Task: estimate the PET-OMat-S (machine-learned potential) result for Sc2AgSn (Fm-3m).
Answer: wavenumber of the lowest-lying optical phonon at the Brillouin zone centre (negative if imaginary) 85.20 cm⁻¹

Task: estimate the HSE06 result for GaInAsP (P4̄m2) (uniaxial strain ε = -1.5% along [001]).
Answer: wavenumber of the lowest-lying optical phonon at the Brillouin zone centre (negative if imaginary) 54.32 cm⁻¹

Q: What does PET-OMAD-S (machine-learned potential) give for the Pt-Ag-Cu-Al compound PtAgCuAl₃ (Pmm2)?
A: The wavenumber of the lowest-lying optical phonon at the Brillouin zone centre (negative if imaginary) is 81.43 cm⁻¹.

Q: What does GGA-PBEsol give for monoclinic V₆C₅ (C2/m)?
A: The wavenumber of the lowest-lying optical phonon at the Brillouin zone centre (negative if imaginary) is 245.8 cm⁻¹.

Task: estimate the r²SCAN result for MgTe (F-43m) (+2% uniaxial strain along [110]).
Answer: wavenumber of the lowest-lying optical phonon at the Brillouin zone centre (negative if imaginary) 233.9 cm⁻¹, orientation-averaged phonon thermal conductivity at 300 K 19.68 W/mK and average κL at 300 K (isotopically pure) 20.99 W/mK

Task: estimate the r²SCAN result for rubidium lanthanum oxide (RbLaO₂) (P6₃/mmc) (lattice fixed to that of KLaO₂).
Answer: wavenumber of the lowest-lying optical phonon at the Brillouin zone centre (negative if imaginary) 45.06 cm⁻¹, average high-frequency dielectric constant 3.624, long-wavelength index of refraction (isotropic average) 1.904 and Δn (ne − no) -0.151

Task: estimate the GGA-PBEsol result for the Nb-Ni compound NbNi₄ (I4/m) (lattice fixed to that of NbPt₄).
Answer: wavenumber of the lowest-lying optical phonon at the Brillouin zone centre (negative if imaginary) -41.19 cm⁻¹

Q: What does HSE12 give for Cu3Sn (I4/mmm)?
A: The wavenumber of the lowest-lying optical phonon at the Brillouin zone centre (negative if imaginary) is 93.55 cm⁻¹.

Q: What does GGA-PBEsol give for the Sr-Y-Ag compound SrYAg₂ (P4/mmm)?
A: The wavenumber of the lowest-lying optical phonon at the Brillouin zone centre (negative if imaginary) is 69.65 cm⁻¹, the e-ph resistivity at 300 K (I ∥ ab) is 18.63 μΩ cm, the phonon-limited resistivity along the c axis at 300 K is 24.11 μΩ cm, the e-ph coupling constant is 0.385 and the conduction-electron mean free path at 300 K is 6.407 nm.

Task: estimate the PET-OMat-S (machine-learned potential) result for the La-Co-Sn compound La₂CoSn (R3m).
Answer: wavenumber of the lowest-lying optical phonon at the Brillouin zone centre (negative if imaginary) 81.90 cm⁻¹

Task: estimate the r²SCAN result for BeCd2O3 (Imm2).
Answer: wavenumber of the lowest-lying optical phonon at the Brillouin zone centre (negative if imaginary) 66.32 cm⁻¹

Experimentally, unstrained CdSe (hexagonal, point group 6mm, P63mc) has a thermal conductivity of 6.2 W/(m K) (single crystal, in the basal plane, 293 K) and a thermal conductivity of 6.9 W/(m K) (single crystal, along c, 293 K).
Q: What does GGA-PBEsol give for wurtzite cadmium selenide (P6₃mc) (applied [11̄00]–[0001] shear of +3.38%)?
A: The wavenumber of the lowest-lying optical phonon at the Brillouin zone centre (negative if imaginary) is 32.96 cm⁻¹, the 300 K lattice thermal conductivity (LTC) transverse to the c axis is 6.906 W/mK and the lattice thermal conductivity parallel to c (300 K) is 7.349 W/mK.

Task: estimate the HSE06 result for RuB2 (Pmmn).
Answer: wavenumber of the lowest-lying optical phonon at the Brillouin zone centre (negative if imaginary) 150.9 cm⁻¹

Q: What does PET-OMat-S (machine-learned potential) give for MAX-phase GaMo₂C (uniaxial strain ε = -1% along [11̄00])?
A: The wavenumber of the lowest-lying optical phonon at the Brillouin zone centre (negative if imaginary) is 74.05 cm⁻¹.

Task: estimate the MEAM (force field) result for A15 PtTi₃ (+2% equibiaxial strain in (111), other strain components zero).
Answer: wavenumber of the lowest-lying optical phonon at the Brillouin zone centre (negative if imaginary) 99.22 cm⁻¹

Task: estimate the HSE06 result for C11b PdTi₂ (under biaxial strain of +0.75% in the (110) plane).
Answer: wavenumber of the lowest-lying optical phonon at the Brillouin zone centre (negative if imaginary) 143.9 cm⁻¹